Computed values

* CuIn4SbS8 [#160]: r2SCAN with spin–orbit coupling (remark: The undoped crystal's own electrons and holes change the coefficient by 10 μV/K or more up to 10²⁰ per cm³ at 300 K, up to 10²⁰ at 600 K and up to 10²¹ at 900 K, and the second set's often at heavier doping and lower temperature too. Those values, of which some even have their sign reversed, hang on the gap, and on giving electrons and holes the same relaxation time. r2SCAN usually makes a gap too narrow. HSE06 gives these bands a gap of 0.36 eV) undoped Seebeck coefficient (a, 300 K) -30 μV/K, undoped Seebeck coefficient (a, 600 K) -37 μV/K, undoped Seebeck coefficient (a, 900 K) -45 μV/K, undoped Seebeck coefficient (c, 300 K) -37 μV/K, undoped Seebeck coefficient (c, 600 K) -46 μV/K, undoped Seebeck coefficient (c, 900 K) -56 μV/K
* TiSn3O8 [#71], vanadium dopant on a Sn site, Wyckoff position 2b at (0, 0.5, 0.5): HSE06 hybrid DFT transition level above valence band (+1/0) 1.14 eV, transition level below conduction band (+1/0) 2.64 eV, transition level above valence band (0/-1) 2.36 eV, transition level below conduction band (0/-1) 1.42 eV